amorphous HfYAlOxNy (Hf:Y:Al = 60:22:18, O:N = 80:20) by r²SCAN+rVV10 (remark: a learned potential made the glass; this method failed its lab check; its conductivities tend to be low) => AF thermal conductivity at 100 K 0.390 W/mK, AF thermal conductivity at 150 K 0.538 W/mK, AF thermal conductivity at 200 K 0.650 W/mK, AF thermal conductivity at 250 K 0.733 W/mK, AF thermal conductivity at 400 K 0.869 W/mK, AF thermal conductivity at 500 K 0.911 W/mK
Co7Pt3 (C2/m, No. 12) by DFT (r2SCAN) => total magnetic moment per atom 1.50 μ_B/atom
Ni2Ge (dinickel germanide) (P63/mmc, No. 194), Be_Ni defect (14-fold site), site fraction 1/24 by DFT (r2SCAN) => density of states within about 0.4 eV of the Fermi energy 0.515 states/eV per atom
Rh2Au2Zn3 (R-3m) by DFT (r2SCAN) => average volume per atom 15.2 A^3/atom
Nb3B2 (P4/mbm, No. 127), dilute P impurity by DFT (r2SCAN) (remark: it replaces B; with a chemical potential of -1.78 eV for the replaced atom) => E_sol relative to the pure solute element -2.37 eV
(101) SrCoGa4 surface (Pmma, No. 51), terminated by half a plane of Ga, with Sr beneath by DFT (r2SCAN) => work function Φ 3.40 eV
CoAlIrO6 (P-31c, No. 163) by r²SCAN+U => mass density 6.91 g/cm³
Ba2Pt6BSb (R-3m, No. 166) by DFT (r2SCAN) => electric field gradient (EFG) Vzz at antimony nuclei -7.26 ×10²¹ V/m², EFG asymmetry parameter η at the Sb site 0.00, magnitude of the Sb quadrupole coupling constant 95.3 MHz, highest Sb NQR frequency 28.6 MHz
wurtzite aluminum nitride (P63mc, No. 186), Zn_Al-Va_Al associate by hybrid DFT (HSE06) (remark: Zn_Al–v_Al(+1) can rearrange into a lower defect; Zn_Al–v_Al can rearrange into a lower defect; shallow levels aren't counted) => highest stable charge state 1 e
ordered Ge0.75Si0.25O2 (P3221, No. 154) by DFT (r2SCAN) => K0 42 GPa
CsGaNpBr6 (P312, No. 149) by r²SCAN+U => magnitude of the Ga quadrupole coupling constant 1.71 MHz, highest Ga NQR frequency 0.853 MHz, electric field gradient (EFG) Vzz at bromine nuclei 9.90 ×10²¹ V/m², EFG asymmetry parameter η at the Br site 0.89, magnitude of the Br quadrupole coupling constant 73.9 MHz, highest Br NQR frequency 41.6 MHz
Y2AgZnAs2O2 (P-4m2, No. 115) by DFT (r2SCAN) => g(EF) 0.18 per eV per atom
cubic GaP(100)/tetragonal InGaP2(001) [zincblende (100)] junction, lattice match 3 by hybrid DFT (HSE06) (remark: not checked against measurements) => valence band offset ΔEv (positive if lower in InGaP2) -0.13 eV, conduction band offset ΔEc (positive if lower in InGaP2) 0.29 eV
zinc blende ZnSe (F-43m, No. 216), Zn_i defect by r²SCAN with HSE06 band edges (remark: further charges may be stable) => transition level ε(0/+2) measured from the VBM 1.92 eV, transition level ε(0/+2) measured down from the CBM 0.50 eV
Sc4RuGa (P4/mmm) by DFT (r2SCAN) => total magnetic moment per atom 0.00 μ_B/atom
KNa3TcO5 (C2/m, No. 12) by DFT (r2SCAN) => conduction-band effective mass 7.20 m_0
Ba3BiRh2O9 (P-3m1, No. 164) by DFT (r2SCAN) => ρλ figure of merit along the worst transport axis 152 ×10⁻¹⁶ Ω m², current spin polarization -97 %
Cu4SiP8 (I41/a, No. 88) by r²SCAN + spin-orbit coupling (remark: The undoped crystal's own electrons and holes change the coefficient by 10 μV/K or more up to 10¹⁸ per cm³ at 900 K, and the second set's often at heavier doping and lower temperature too. Those values hang on the gap, and on giving electrons and holes the same relaxation time. r2SCAN usually makes a gap too narrow. HSE06 gives these bands a gap of 1.91 eV) => σ/τ at zero doping and T = 900 K 0.0035 ×10¹⁸ per Ω m s
Pb7S2Se3Te2 (P-1, No. 2), Cl_Se defect (site 1 of 2), site fraction 1/6 by DFT (PBEsol) => energy of substitution -0.28 eV
HfGeO4 (hafnium germanate) (Cmmm, No. 65), (100) in-plane biaxial strain of -3.6%, no out-of-plane cell relaxation by WC => strain-induced change in total energy 55.70 meV atom⁻¹, half-trace of the in-plane stress tensor (compression negative) -24.46 GPa
Ba3Ag2Al7 (R-3m, No. 166) by DFT (r2SCAN) => volume-normalised absorption cross-section of a small spherical particle in water over 400–700 nm 17 μm²/μm³, volume-normalised absorption cross-section of a small spherical particle in water over 700–1350 nm 5.1 μm²/μm³
NbFeSn (F-43m, No. 216) by DFT (r2SCAN) => g(EF) 0.34 per eV per atom
Rb3AcSb2Se6 (C2/m, No. 12) by r²SCAN+rVV10 => occupied Sb 5s band centre relative to the VBM -7.65 eV, electron occupation of the 5p subshell per antimony atom 2.3, electron occupation of the 4p subshell per selenium atom 4.8, occupied Se 4p band centre relative to the VBM -1.71 eV
Ti3CoIr2 (P4/mmm, No. 123) by DFT (r2SCAN) => size of the spin moment per titanium atom with spin-orbit interaction included 0.15 Bohr magnetons, size of the spin moment per cobalt atom with spin-orbit interaction included 1.52 Bohr magnetons, total spin magnetization with SOC 0.71 μB per formula unit